Crystal; Space group; System; Functional; Remark; Result; measured
monoclinic Hg2Cr2TaS6; C2/m, no. 12; -; r²SCAN+rVV10; -; "distance to the convex hull 112 meV/atom; cohesive energy per atom 4.03 eV atom⁻¹; electronic DOS g(EF) 0.38 per eV per atom; unrenormalised electronic heat capacity coefficient 9.8 mJ/(mol K²); D_calc 5.94 g/cm³; heat of formation with spin-orbit effects included -0.759 eV atom⁻¹"; -
tetragonal Pd6NiAg; P4/mmm, no. 123; +0.5% strain applied along the [001] axis; PBEsol+DMFT; -; Sommerfeld coefficient γ 25.824 mJ/(mol K²); -
HfTi2Se; -; thin film exposing the (110) face, ≈10-Å-thick layer with the outermost Ti substituted by Mo, indices in the ordered crystal's lattice basis; PBEsol+DMFT; -; Sommerfeld coefficient γ 7.036 mJ/(mol K²); -
tetragonal LaCoNiP2; I-4m2, no. 119; -1% biaxial strain parallel to (001); PBEsol+DMFT; -; Sommerfeld coefficient γ 20.740 mJ/(mol K²); -
monoclinic FeV5Te12; P21/m, no. 11; -; r²SCAN+rVV10; -; "distance to the convex hull 94 meV/atom; cohesive energy per atom 3.69 eV atom⁻¹; electronic DOS g(EF) 0.38 per eV per atom; unrenormalised electronic heat capacity coefficient 16.2 mJ/(mol K²); D_calc 6.53 g/cm³; heat of formation with spin-orbit effects included -0.378 eV atom⁻¹"; -
tetragonal CrMn2Rh; P4/mmm, no. 123; -; r²SCAN; -; "distance to the convex hull 7 meV/atom; cohesive energy per atom 4.18 eV atom⁻¹; electronic DOS g(EF) 0.29 per eV per atom; unrenormalised electronic heat capacity coefficient 2.76 mJ/(mol K²); D_calc 7.81 g/cm³"; -
amorphous Zn43In33Sn24 oxide; -; -; r²SCAN+rVV10; a learned potential made the glass; "S_vib(300 K) 2.71 k_B per atom; zero-point energy 61.0 meV/atom"; -
Y3Pd3Zn8; Immm; -; r²SCAN; -; "distance to the convex hull 30 meV/atom; cohesive energy per atom 3.16 eV atom⁻¹; electronic DOS g(EF) 0.43 per eV per atom; unrenormalised electronic heat capacity coefficient 14.3 mJ/(mol K²); D_calc 7.50 g/cm³"; -
orthorhombic RuSi2; Cmce, no. 64; -; r²SCAN, harmonic, at constant volume; -; harmonic vibrational heat capacity at 298 K calculated with r2SCAN 62.1 J/(mol K); -
tetragonal NiPtSnO6; P42nm, no. 102; -; r²SCAN+U; -; "distance to the convex hull 89 meV/atom; electronic DOS g(EF) 0.18 per eV per atom; unrenormalised electronic heat capacity coefficient 3.87 mJ/(mol K²); D_calc 7.83 g/cm³; heat of formation with spin-orbit effects included -1.099 eV atom⁻¹"; -
amorphous Ga50Zn50 oxide; -; -; r²SCAN+rVV10; a learned potential made the glass; "S_vib(300 K) 2.56 k_B per atom; zero-point energy 65.0 meV/atom"; -
tetragonal ScCo2B2; I4/mmm, no. 139; -; PBEsol, harmonic; -; "PBEsol first phonon gap edge ratio (upper/lower, 1 if gapless) 1.24; zero-point vibrational energy calculated with PBEsol 66.9 meV/atom; vibrational entropy at 298 K (PBEsol) 85.0 J/(mol K)"; -
orthorhombic Pd2TiSi; Cmcm, no. 63; -; r²SCAN; -; "distance to the convex hull 94 meV/atom; cohesive energy per atom 5.09 eV atom⁻¹; electronic DOS g(EF) 0.76 per eV per atom; unrenormalised electronic heat capacity coefficient 7.16 mJ/(mol K²); D_calc 8.07 g/cm³"; -
orthorhombic MnW2B4; Immm, no. 71; -; PBEsol+DMFT; -; Sommerfeld coefficient γ 41.832 mJ/(mol K²); -
orthorhombic BaLaPd2; Pmmn, no. 59; -; r²SCAN, harmonic; -; "ratio of the frequencies just above and just below the lowest phonon gap in r2SCAN (1 for a gapless spectrum) 1; zero-point vibrational energy (ZPVE) from the r2SCAN meta-GGA 14.5 meV/atom; DFT (r2SCAN) vibrational entropy at T = 298 K 204.0 J/(mol K)"; -
PtAl with gold occupying 2 out of 12 platinum sites; -; -; r²SCAN; -; "relative volume of formation -6.39 %; formation enthalpy ΔHf -0.994 eV/atom; energy relative to competing phases 0.015 eV/atom"; -
non-crystalline zirconium-tungsten-nitrogen (50 at.% Zr, 10 at.% W and 40 at.% N); -; -; r²SCAN; "a learned potential made the glass; some cells are partly ordered"; "electronic DOS g(EF) 0.42 per eV per atom; bare Sommerfeld coefficient 1.18 ×10⁻⁴ k_B/K per atom"; -
Y4ZnBi; F-43m; -; r²SCAN; -; "distance to the convex hull 79 meV/atom; cohesive energy per atom 3.82 eV atom⁻¹; electronic DOS g(EF) 0.48 per eV per atom; unrenormalised electronic heat capacity coefficient 6.78 mJ/(mol K²); D_calc 6.06 g/cm³; heat of formation with spin-orbit effects included -0.438 eV atom⁻¹"; -
trigonal Sc4C; P-3m1, no. 164; -; r²SCAN; -; "distance to the convex hull 86 meV/atom; cohesive energy per atom 5.01 eV atom⁻¹; electronic DOS g(EF) 0.59 per eV per atom; unrenormalised electronic heat capacity coefficient 7.00 mJ/(mol K²); D_calc 3.03 g/cm³"; -
CaAlSn; P63/mmc; -; r²SCAN; -; "distance to the convex hull 11 meV/atom; cohesive energy per atom 3.47 eV atom⁻¹; electronic DOS g(EF) 0.11 per eV per atom; unrenormalised electronic heat capacity coefficient 0.78 mJ/(mol K²); D_calc 3.96 g/cm³; heat of formation with spin-orbit effects included -0.493 eV atom⁻¹"; -
orthorhombic TlHgCl3; Pnma, no. 62; -; r²SCAN+rVV10; -; "lattice vibrational entropy at 50 K 58.0 J/(mol K); lattice vibrational entropy at 100 K 117.0 J/(mol K); lattice vibrational entropy at 200 K 193.0 J/(mol K); lattice vibrational entropy at 298 K 240.5 J/(mol K); lattice vibrational entropy at 600 K 326.0 J/(mol K); lattice vibrational entropy at 1000 K 389.5 J/(mol K)"; -
monoclinic Ba3Pt2O7; Cc, no. 9; -; r²SCAN; -; "distance to the convex hull 85 meV/atom; cohesive energy per atom 4.96 eV atom⁻¹; electronic DOS g(EF) 0.23 per eV per atom; unrenormalised electronic heat capacity coefficient 6.5 mJ/(mol K²); D_calc 7.80 g/cm³; heat of formation with spin-orbit effects included -1.866 eV atom⁻¹"; Ba3Pt2O7 (hexagonal, P-62c): density = 7.99 g/cm³
rhombohedral Ti8C5; R-3m, no. 166; -; r²SCAN; -; "distance to the convex hull 21 meV/atom; cohesive energy per atom 6.66 eV atom⁻¹; electronic DOS g(EF) 0.34 per eV per atom; unrenormalised electronic heat capacity coefficient 10.3 mJ/(mol K²); D_calc 4.58 g/cm³"; -
orthorhombic Pd2PtSn2; Cmc21, no. 36; -; r²SCAN; -; "distance to the convex hull 79 meV/atom; cohesive energy per atom 4.56 eV atom⁻¹; electronic DOS g(EF) 0.34 per eV per atom; unrenormalised electronic heat capacity coefficient 4.00 mJ/(mol K²); D_calc 11.96 g/cm³; heat of formation with spin-orbit effects included -0.459 eV atom⁻¹"; -